First-principles data

DFT-r2SCAN run on rhombohedral BiLi₂NaCl₆ (R3) finished: unit cell volume (hexagonal axes, 30 atoms) = 707.5 Å³, volume per atom = 23.58 Å³
DFT-r2SCAN run on tetragonal WCuBa₂O₆ (I4/mmm) finished: unit cell volume = 270.3 Å³, number of formula units Z = 2
DFT-r2SCAN run on Mo12FeSi3 (Pmmm) finished: unit cell volume = 234.1 Å³, number of atoms in the cell = 16
PET-OMat-S (machine-learned potential) run on orthorhombic Al₆NiCoRu (Imm2) finished: unit cell volume = 284.1 Å³, number of formula units Z = 2, volume per atom = 15.78 Å³
BEEF-vdW run on tetragonal Ir₃Si (I4/mcm) finished: unit cell volume = 225.1 Å³, number of atoms in the cell = 16
SevenNet-0 (machine-learned potential) run on cubic Pb₂TiBaO₆ (F4̄3m) finished: cell volume V = 572.4 Å³, number of atoms in the cell = 40
DFT-PBEsol run on body-centered tetragonal Sn (I4/mmm) finished: volume of the unit cell (2 atoms) = 52.48 Å³
DFT-r2SCAN run on orthorhombic Zr₄NbN₅ (Immm) finished: unit cell volume (20 atoms) = 235.8 Å³, volume per atom = 11.79 Å³